Calculated properties

DFT (r2SCAN) predicts that AgZrTeO₆ (C2/c) has an elastic constant (C44) of 19.3 GPa, an elastic constant (C55) of 32.9 GPa, an elastic constant (C66) of 48.3 GPa, an elastic constant (C15) of 8.7 GPa, an elastic constant (C25) of 5.7 GPa and an elastic constant (C35) of 19.5 GPa.
DFT (r2SCAN) gives GdFe6Sn6 (Cmcm) a log moment slope with log volume of 0.50 and a hydrostatic bulk modulus of 101 GPa.
r2SCAN+SOC gives Ba₂AlTe₄ (P2₁/m) (remark: The undoped crystal's own electrons and holes change the coefficient by 10 μV/K or more up to 10²⁰ per cm³ at 300 K, up to 10²¹ at 600 K and up to 10²¹ at 900 K, and the second set's often at heavier doping and lower temperature too. Those values, of which some even have their sign reversed, hang on the overlap, and on giving electrons and holes the same relaxation time. r2SCAN can close a real gap. HSE06 gives these bands no gap) a undoped conductivity over relaxation time (third, 300 K) of 0.18 ×10¹⁸ per Ω m s, a undoped conductivity over relaxation time (third, 600 K) of 0.18 ×10¹⁸ per Ω m s and a undoped conductivity over relaxation time (third, 900 K) of 0.19 ×10¹⁸ per Ω m s.
DFT (r2SCAN) gives V2NiPd3 (Pmm2) an elastic constant (C44) of 117 GPa, an elastic constant (C55) of 45.0 GPa and an elastic constant (C66) of 116 GPa.